With r2SCAN+rVV10, we obtain for TaC2H6SeCl5 (Cmc21) a field gradient Vzz (Se) of -38.6 ×10²¹ V/m² and a field gradient's asymmetry (Se) of 0.58.
With r2SCAN+rVV10, we obtain for Rh₂Sr₆NI₃ (C2/m) a field gradient Vzz (Rh) of -1.36 ×10²¹ V/m², a field gradient's asymmetry (Rh) of 0.16, a field gradient Vzz (N) of 1.46 ×10²¹ V/m², a field gradient's asymmetry (N) of 0.06, a quadrupole coupling size (N) of 0.723 MHz and a highest NQR line (N) of 0.554 MHz.
Calculations on MgK₂HF₃ (Immm) with r²SCAN yield a field gradient Vzz (K) of -0.45 ×10²¹ V/m², a field gradient's asymmetry (K) of 0.29, a quadrupole coupling size (K) of 0.663 MHz, a highest NQR line (K) of 0.336 MHz, a field gradient Vzz (Mg) of -0.35 ×10²¹ V/m² and a field gradient's asymmetry (Mg) of 0.54.
Calculations on defect chalcopyrite Al₂CdS₄ (I-4) with r²SCAN yield a field gradient Vzz (Cd) of 4.83 ×10²¹ V/m², a field gradient's asymmetry (Cd) of 0.00, a field gradient Vzz (S) of -6.98 ×10²¹ V/m², a field gradient's asymmetry (S) of 0.28, a quadrupole coupling size (S) of 11.7 MHz and a highest NQR line (S) of 5.93 MHz.